Within r2SCAN, AlCr₈Nb₃ in P3m1, trigonal is found to have a bulk resistivity times mean free path along the axis where the product is largest of 22.4 ×10⁻¹⁶ Ω m² and a transport spin polarization of -2 %.
LaRuAl3 in Pm-3m was studied in N12, where its V/N equals 20.2 A^3/atom.
Within r2SCAN+U, ReFeBa₂O₆ in I4/mmm, tetragonal is found to have a hyperbolic window width of 0.27 eV and an avg. Im ε_inter for λ from 800 to 2500 nm of 2.5.
A magnesium substitutional on lithium in W₂Li₂O₇ in P1̄, triclinic (site 2i at 0.14 0.5 0.77, in the growth that favours it most) was studied in r2SCAN with HSE06 band edges (remark: further charges may be stable), where its defect formation energy ΔHD,q (q = +1, EF = EV) equals -2.85 eV and its defect formation energy ΔHD,q (q = 0, EF = EV) equals 0.85 eV.
Fe5CoPd2Ni2 in P4/mmm (-1% biaxial strain in the (001) plane) was studied in PBEsol, where its V/N equals 11.7 A^3/atom.
Cu2CdGeSe3S in Cm was studied in r2SCAN, where its effective mass of holes normal to the (100) plane equals 0.44 m_0, its b-axis hole effective mass equals 1.1 m_0 and its hole effective mass along the c axis equals 1.3 m_0.
Sc3FeCo8 in R3m was studied in r2SCAN, where its on-site magnetic moment m_Fe equals 3.19 Bohr magnetons.
Within r2SCAN, Sn₄Fe in P4/mmm, tetragonal is found to have a density of states at the Fermi level of 0.35 per eV per atom.
Al₄InAs₄Sb in I4̄m2, tetragonal was studied in PBEsol (remark: doubtful), where its direction-averaged optical dielectric constant equals 11.03 and its long-wavelength index of refraction (isotropic average) equals 3.321.
PbSbO(PO4) in P-1 was studied in HSE06, where its calculated band gap equals 3.97 eV.
Co₅Fe₁₁ in P4/mmm, tetragonal was studied in r2SCAN, where its compression modulus equals 197 GPa.
PdRbIO₆ in P312, trigonal was studied in r2SCAN, where its average electron effective mass equals 3.50 m_0.
Within r2SCAN, ZrHf₇O₁₆ in P1, triclinic is found to have a conduction band edge slope dE_c/dT at room temperature with fixed lattice parameters of -0.32 meV/K, a fixed-lattice zero-point renormalisation of the conduction band edge of -273 meV and an electron–phonon renormalisation of the conduction band minimum at room temperature with fixed lattice parameters of -320 meV.
ZnGdCsTe₃ in Cmcm, orthorhombic was studied in r2SCAN+rVV10 and PBEsol, where its frequency ω of the strongest infrared-active mode equals 107 1/cm, its intensity of the strongest infrared line equals 233 km/mol, its total infrared intensity equals 795 km/mol and its frequency of the highest polar LO mode equals 194 1/cm.
Zn₂CuAu in Pmmn, orthorhombic (-2.4% biaxial strain in the (001) plane) was studied in HSE06, where its calculated band gap equals 0.00 eV.
GaYLaGe in Amm2, orthorhombic was studied in r2SCAN, where its average QTAIM atomic volume of La equals 25.1 Å3, its average QTAIM atomic volume of Y equals 18.9 Å3, its average QTAIM atomic volume of Ga equals 26.9 Å3 and its average QTAIM atomic volume of Ge equals 30.9 Å3.
ScYSiS in Cmcm, orthorhombic was studied in PBEsol, where its surface energy γ of the lowest-energy face in its most stable termination equals 0.60 J/m² and its WF of the most easily formed facet in its most stable termination equals 2.76 eV.
ZnPt₂Fe in P4/mmm, tetragonal (-1.2% biaxial strain in the (001) plane) was studied in LDA, where its net magnetization equals 0.81 μB per atom.
LiHgPS4 in I-4 was studied in r2SCAN, where its per-atom electron population of the occupied Hg(5d) states equals 9.9, its occupied Hg 5d band centre relative to the VBM equals -6.13 eV, its per-atom electron population of the occupied P(3p) states equals 2.8, its per-atom electron population of the occupied S(3p) states equals 4.7 and its occupied S 3p band centre relative to the VBM equals -2.31 eV.
Within r2SCAN, Sn₂AlHf₅ in I4/mcm, tetragonal is found to have a reflectivity for light of wavelength 450 nm of 44 %, a reflectivity for light of wavelength 550 nm of 44 %, a reflectivity for light of wavelength 633 nm of 49 % and a reflectivity for light of wavelength 650 nm of 49 %.
Cr₂Te₂BrCl in Pmm2, orthorhombic was studied in r2SCAN+rVV10, where its maximum phonon wavenumber equals 301 1/cm, its average phonon frequency equals 153 1/cm, its Debye temperature from the mean phonon frequency equals 294 K, its maximum phonon gap equals 22 1/cm, its zero-point energy equals 28.5 meV/atom and its heat capacity per unit mass at constant volume and 298 K equals 0.299 J/(g K).
Within Boltzmann equation in r2SCAN, with As's mass set to 12, BC₂As in I4̄2d, tetragonal (temperature: 300, grain: 20, mass of: As, mass: 12.0) is found to have a share of κ_lat due to interband phonon tunnelling at room temperature (r2SCAN, Boltzmann equation, mass substitution on one element) of 0.00 %, a relative weight of four-phonon processes in the scattering of heat-conducting phonons at room temperature after changing the mass of one atomic species (r2SCAN Boltzmann transport) of 1.0 %, a mean free path Λ50 at which the normalized cumulative κ_lat reaches 0.5 (r²SCAN BTE, one element's mass modified, T = 300 K) of 288.6 nm, a κL along a at room temperature (BTE, r2SCAN, one element's mass modified) of 388.00 W m-1 K-1, a b-axis lattice thermal conductivity at room temperature (BTE, r2SCAN) with the atomic mass of one element changed of 388.00 W m-1 K-1 and a κph ∥ c (300 K, phonon BTE, DFT-r2SCAN, modified mass for one element) of 374.53 W m-1 K-1.
Within r2SCAN, InNi₂Sc₂ in Immm, orthorhombic is found to have a compression modulus of 110 GPa.
WFeRhIr in I-4m2 was studied in r2SCAN, where its bulk resistivity times mean free path along the axis where the product is largest equals 9.42 ×10⁻¹⁶ Ω m² and its transport spin polarization equals 0.0 %.
Within r2SCAN+rVV10, LaCaBr₄ in C2/c, monoclinic is found to have an imaginary part of the interband dielectric function at 0.5 eV of 0.93, an imaginary part of the interband dielectric function at 0.75 eV of 0.69, an imaginary part of the interband dielectric function at 1 eV of 0.57, an imaginary part of the interband dielectric function at 1.25 eV of 0.63, an imaginary part of the interband dielectric function at 1.5 eV of 1.3 and an imaginary part of the interband dielectric function at 2 eV of 2.7.
Within r2SCAN+rVV10 with HSE06 band edges, RuAs₂(010) [Pnnm] on MoTe₂(0001) [P6₃/mmc] is found to have a valence band discontinuity ΔEv (positive if higher in RuAs₂) of -0.134 eV and a conduction band discontinuity ΔEc (positive if higher in RuAs₂) of -0.344 eV.
Fm-3m Al(100) on Pnma SrZrO3(001), fit 4 was studied in r2SCAN+rVV10 (remark: this method failed a lab check: work of separation), where its separation work equals 1.32 J/m².
Within r2SCAN, Mg3Rh6Ga2Bi in I4/mmm is found to have a V/N of 16.0 A^3/atom.
GaRh₂Li in Fm3̄m, cubic was studied in r2SCAN, where its formation energy per atom equals -0.55 eV/atom.
Within r2SCAN+U+rVV10, FeMnRb₂Cl₆ in Immm, orthorhombic is found to have an on-site magnetic moment m_Mn of 4.43 Bohr magnetons and an on-site magnetic moment m_Fe of -3.57 Bohr magnetons.
Within the study of adsorption in HSE06 (starting from r2SCAN's structures), the HfSc₂N₃(101̄2) surface in P3̄m1, trigonal is found to have an Ead of O using HSE06 of -0.442 eV.
Within r2SCAN+rVV10, TiCr₂Tl₂Se₆ in C2/m, monoclinic is found to have a hole effective mass perpendicular to the ab plane of 0.21 m_0, an a-axis hole effective mass of 1.4 m_0 and a b-axis hole effective mass of 1.5 m_0.